Calculated properties

compound; space group; method; lowest zone-center optical phonon frequency (negative if imaginary) [cm-1]
cubic CsKGeCl₆; F4̄3m, cubic; r2SCAN; 44.80